Compound, Space group, Theory, Result
MgZnSe2, P-4m2, DFT-PBEsol, conventional cell volume 96.91 Å³; number of formula units Z 1; volume per atom 24.23 Å³
NpAcBaN4, #107, DFT-r2SCAN, conventional cell volume (14 atoms) 245.8 Å³
InHCl, #139, r2SCAN+rVV10, conventional cell volume 292.9 Å³; number of formula units Z 4
AgCoCaP, #129, DFT-r2SCAN, conventional cell volume 147.3 Å³; number of formula units Z 2
RbAlCl4, Fddd, r2SCAN+rVV10, conventional cell volume 1525 Å³; number of atoms in the cell 48
Li2NiN, P6/mmm, DFT-r2SCAN, conventional cell volume 42.72 Å³; number of atoms in the cell 4
ZnHfSi, #139, DFT-r2SCAN, conventional cell volume (12 atoms) 192.6 Å³
Al2GaIn2B3P8, #16, MACE-MPA-0 (machine-learned potential), conventional cell volume 292.9 Å³; number of formula units Z 1